## amorphous SiNO (atomic ratio Si:N:O = 40:40:20), potassium at an interstitial site (K_i)
HSE06 results
remark: this method failed its lab check in oxides; a learned potential made the glass; the carrier often lies away from the defect
σ[ε(+1/0)] over sites, level referenced to the VBM: 0.40 eV